Q: What does r2SCAN give for GaPt2Pu2 (P4/mbm) (remark: not the ground state)?
A: The unit cell volume is 217.5 Å³ and the number of atoms in the cell is 10.

Q: What does r2SCAN give for Ag2LaMg (Fm-3m)?
A: The conventional cell volume (16 atoms) is 377.0 Å³ and the volume per atom is 23.56 Å³.